Simulation summary

Mn5Sb [Cmmm] by DFT (r2SCAN) => convex hull distance ΔE_hull 34 meV per atom, cohesive energy per atom 3.17 eV per atom, total DOS at the Fermi energy 0.65 per eV per atom, bare electronic specific heat coefficient γ 9.18 mJ/(mol K²), ρ 6.97 g/cm³, ΔEf with SOC -0.053 eV per atom
HfCrZn11 [C2/m] by DFT (r2SCAN) => convex hull distance ΔE_hull 62 meV per atom, cohesive energy per atom 2.07 eV per atom, total DOS at the Fermi energy 0.25 per eV per atom, bare electronic specific heat coefficient γ 7.8 mJ/(mol K²), ρ 8.24 g/cm³, ΔEf with SOC -0.068 eV per atom
Na7BiMg2HgTeO12 [P2, No. 3] by first-order quasi-harmonic phonons in HSE06 (with r²SCAN's k-mesh correction) => coefficient of linear thermal expansion αL at 300 K, averaged over directions (HSE06 hybrid functional) 16.7 ×10⁻⁶ K⁻¹, HSE06 average coefficient of linear thermal expansion between 300 and 1000 K 18.5 ×10⁻⁶ K⁻¹, HSE06 Grüneisen parameter γ at 300 K 1.47, isochoric temperature derivative of pressure at 300 K from the HSE06 hybrid functional 4.07 MPa/K, B_Reuss at 300 K from HSE06 78.5 GPa, heat capacity at constant pressure at 300 K by HSE06 499 J/(mol K)
Zn2Ga8Sn [Cmmm, No. 65] by DFT (r2SCAN) => convex hull distance ΔE_hull 124 meV per atom, cohesive energy per atom 2.51 eV per atom, total DOS at the Fermi energy 0.36 per eV per atom, bare electronic specific heat coefficient γ 9.5 mJ/(mol K²), ρ 6.05 g/cm³, ΔEf with SOC 0.125 eV per atom